- Fr$_{2}$Na$_{3}$Br$_{4}$Cl (space group C2/m): r²SCAN average nearest-neighbor distance around Br (CN = 2) 2.944 Å, average nearest-neighbor distance around Cl (CN = 2) 2.761 Å